- P3Te2Zr4 in R-3m, rhombohedral: PBEsol, from the Fermi surface average plasma frequency ω_p 3.33 eV